First-principles data

LiMn3(HSeO3)6(SeO3)2 in R-3 | r2SCAN+U | averaged Li self-IFC 37 N/m | averaged Mn self-IFC 337 N/m | averaged H self-IFC 213 N/m | averaged Se self-IFC 536 N/m | averaged O self-IFC 275 N/m
Ag₂SiTe₃ in #9 | r2SCAN+SOC | spin-orbit split-off energy 0.54 eV | valence-band spin-splitting energy 25 meV | valence-band linear Rashba/Dresselhaus spin-splitting coefficient 0.73 eV Å | energy separation of the spin-split conduction bands 14 meV | coefficient α of the linear-in-k spin splitting in the conduction band 0.61 eV Å